Compound  Symmetry  System  Method  Remark  Result
MnRhCuZn  I-4m2  -  r2SCAN  -  d_NN(Mn–Cu) 2.61 angstrom; d_NN(Mn–Rh) 2.61 angstrom; d_NN(Rh–Zn) 2.61 angstrom
Ba2CaSnTe4  P2/m  -  rSCAN  doubtful  electron effective mass 0.41 m_e
Ca3BrCl5  Cmmm  -  r2SCAN+rVV10  -  ΔH_f -2.71 eV per atom
PaSnN  P4/nmm  -  r2SCAN  -  total DOS at the Fermi energy calculated with SOC 0.86 per eV per atom
MnFePt3Ni3  C2/m  -  TASK  -  D(E) averaged from about 0.2 eV below to about 0.2 eV above E_F 0.468 states/eV per atom; electron spin polarization in an energy window around E_F -38.85 %; largest atomic spin magnetic moment 4.016 μB
C16H12F4N2O3S  P-1  -  r2SCAN+rVV10  -  cell volume per atom 9.9 Å^3/atom
La2Sc3P4As  Imm2  +0.8% equibiaxial strain in (010)  PBEsol  without LO-TO splitting  highest Γ-point phonon frequency 319 1/cm
YNi2  Cmcm  -  r2SCAN  -  density ρ 7.17 g/cm^3; signed distance to the hull of all other phases (positive above) 40 meV atom⁻¹; energy of cohesion 4.81 eV per atom; DOS(E_F) 0.58 per eV per atom
kyawthuite (bismuth antimonate)  -  oxygen vacancy (VO), 8f lattice site located at 0.1, 0.09, 0.96  DD-RSH-CAM  further charges may be stable  (2+/0) transition level above the valence band 3.07 eV; (2+/0) transition level below the conduction band 1.99 eV; (0/2-) transition level above the valence band 4.27 eV; (0/2-) transition level below the conduction band 0.79 eV
SbTeSe  P-1  -  PET-OMAD-S+D3(BJ) (machine-learned potential)  doubtful  cell volume per atom 26.4 Å^3/atom
Rb2ZnH4  Pnma  indium-on-zinc substitution (InZn)  r2SCAN with HSE06 band edges  -  zero-phonon transition energy for hole capture by the q = 0 defect 3.80 eV; lattice relaxation energy for hole capture by the 0 charge state 1.65 eV; mean energy of the phonons coupled to hole capture by a centre of charge 0 93 meV; crossing-point barrier for nonradiative multiphonon hole capture by the center in charge state 0 0.70 eV; E_em (radiative h⁺ capture, initial charge 0) 2.15 eV; spectral width of the emission at T = 300 K (h⁺ capture, initial q = 0) 0.95 eV
KGeH  P21/m  -  HSE06  -  computed direct band gap 1.08 eV; computed SOC-corrected band gap 1.06 eV
PdGeS  Pca21  +1.5% equibiaxial strain in (010)  optPBE-vdW  -  cell volume per atom 18.3 Å^3/atom
MgCuGa  I4mm  -  RPA@r2SCAN  -  ΔH_f -0.08 eV per atom
BaSrInGa  Amm2  -  r2SCAN  -  Sr quadrupolar coupling magnitude 13.5 MHz; highest nuclear quadrupole resonance frequency of strontium 2.24 MHz; electric field gradient (EFG) V_zz at indium nuclei 9.24 ×10²¹ V/m²; electric field gradient asymmetry η at the indium nucleus 0.07; In quadrupolar coupling magnitude 173 MHz; highest nuclear quadrupole resonance frequency of indium 28.7 MHz
MgZnSe2  P-4m2  holes  HSE06+SOC  -  S at carrier concentration 1e+18 cm⁻³ and T = 600 K 645 μV/K; S at carrier concentration 1e+19 cm⁻³ and T = 600 K 448 μV/K; S at carrier concentration 1e+20 cm⁻³ and T = 600 K 256 μV/K; S at carrier concentration 1e+21 cm⁻³ and T = 600 K 107 μV/K